DFT results

DFT-r2SCAN run on CaFeOSe (Pnma) finished: direction-averaged CLTE at room temperature (full QHA with r2SCAN) = 9.4 ppm/°C, percentage of the positive CTE contribution offset by negative-Grüneisen modes at room temperature (r2SCAN) = 7 %
DFT-r2SCAN run on delafossite CuGaO2 finished: direction-averaged CLTE at room temperature (full QHA with r2SCAN) = 7.0 ppm/°C, percentage of the positive CTE contribution offset by negative-Grüneisen modes at room temperature (r2SCAN) = 1 %, κ_lat/α_linear (r2SCAN, 300 K) = 4.32 MW/m
DFT-r2SCAN run on ZrSnO4 (Pmmm) finished: direction-averaged CLTE at room temperature (full QHA with r2SCAN) = 3.4 ppm/°C, percentage of the positive CTE contribution offset by negative-Grüneisen modes at room temperature (r2SCAN) = 20 %, κ_lat/α_linear (r2SCAN, 300 K) = 7.26 MW/m
DFT-r2SCAN run on Zr2ReIn (P4/mmm) finished: direction-averaged CLTE at room temperature (full QHA with r2SCAN) = 9.3 ppm/°C, percentage of the positive CTE contribution offset by negative-Grüneisen modes at room temperature (r2SCAN) = 0.00 %, minimum principal CTE α_min at room temperature (r2SCAN) = 2.3 ppm/°C, maximum coefficient of linear thermal expansion in any direction at room temperature (r2SCAN) = 21.6 ppm/°C